compound  space group  theory  remark  cell volume per atom [Å³/atom]
Hf4RhCu  Cmmm, No. 65  DFT-LDA  -  17.6
Zn2(O2)F4  C2/m, No. 12  r²SCAN+rVV10  -  12.6
Mn3N  P6322  r²SCAN  doubtful  11.6
Sr4Pd5Zn3  P-6m2, No. 187  revTPSS  -  23.3
SnN2S2  C2/m, No. 12  r²SCAN+rVV10  -  22.0
KEu(SO4)F  P-1  r²SCAN  -  15.2
PbSeS  Ima2, No. 46  r²SCAN  -  25.6
Mg4RuPtGe2  P-6m2, No. 187  r²SCAN  -  17.6